1. ZnTe (#216), complex of a nitrogen-on-tellurium substitution and a phosphorus-on-tellurium substitution: HSE (remark: the host may rearrange around N_Te–P_Te(+2)) transition level (2+/2−) above E_v 0.36 eV, transition level (2+/2−) below E_c 1.87 eV
2. Ba2SeO5 (#107): HSE computed VBM–CBM gap 3.86 eV
3. LaMgPd2In4 (#38): r²SCAN second-order elastic constant C44 19.5 GPa, second-order elastic constant C55 36.0 GPa, second-order elastic constant C66 57.7 GPa
4. Sr3Ca2Sb3 (#193), barium-on-calcium substitution, 1 of 8 replaced: r²SCAN ΔE_sub 0.00 eV
5. Cs2AgMnSe4 (Fddd): r²SCAN+rVV10 total magnetic moment per atom 0.25 Bohr magnetons per atom
6. Na2AuSb (#63), magnesium-on-sodium substitution, optimal growth conditions for forming the defect: r²SCAN+rVV10 with HSE06 band edges (remark: further charges may be stable) defect formation energy at mid-gap 0.51 eV
7. HfVW2 (#216): LDA V/N 15.6 A^3/atom
8. CsCaTmBr6 (#149): r²SCAN+rVV10 V/N 40.1 A^3/atom